Computed values

formula	symmetry	theory	remark	result
SrCuScTe2Se	Cmcm	r2SCAN+rVV10 and r2SCAN	-	Fröhlich coupling constant α for electrons 0.963; polaronic binding energy of a conduction electron 24 meV; polaron mass for electrons 0.64 m_e; dimensionless Fröhlich hole–phonon coupling constant 0.841; hole-polaron binding energy Eb 21 meV; m_pol (holes) 0.41 m_e
LaY2Mg3Ir3	Amm2	r2SCAN	metallic, and in good metals electrons carry most of the heat	B/G ratio 2.41; P-wave velocity VP 4.14 km/s; transverse elastic wave velocity vt 2.14 km/s; average acoustic velocity 2.39 km/s; Debye temperature 258 K; κph,min 0.61 W m-1 K-1